Computed values

Compound  Symmetry  System  Functional  Remark  E_form [eV/atom]
elpasolite Rb2KGaF6  -  -  DFT (r2SCAN)  -  -3.07
LaFeCuAl5  Imm2  -  DFT (r2SCAN)  -  -0.37
calcium metatantalate  C2/m  -  DFT-PBEsol  -  -3.04
Zr3P4  I-43d  -  SevenNet-l3i5 (machine-learned potential)  -  -1.06
Ge5Te4Se  I4/mmm  -  r2SCAN+rVV10  -  -0.03
Ni2GaAl3As2  R3m  nonmagnetic calculation  DFT (r2SCAN)  -  -0.29
Ir2GaGe  Pmc21  superlattice with 1/1 periodicity  LAK  doubtful: it includes the strain energy of another functional's geometry  -0.36
CuGa0.625Al0.375Te2  I-42d  random solid solution  r2SCAN+rVV10  -  -0.35
Ni5Au  P4/mmm  -  hybrid DFT (HSE06)  doubtful: the run may have ended in a false, metastable or unconverged electronic or spin state  -0.02
Sr4Cu3Al  Pmm2  -  DFT (r2SCAN)  -  -0.06
Co7Ag  P-6m2  -  DFT (r2SCAN)  -  0.19
TiPtO4  I41md  -  DFT-PBEsol  -  -1.83
Mn2NiGe2  Pmc21  -  DFT (r2SCAN)  -  -0.12
BaCaZnBiAs  Cmc21  -  MACE-MPA-0+D3(BJ) (machine-learned potential)  -  -0.83
Sr3Mg2Ga9  Immm  -  DFT (r2SCAN)  -  -0.43
RbBaP  F-43m  -  MS2  doubtful: it includes the strain energy of another functional's geometry  -0.69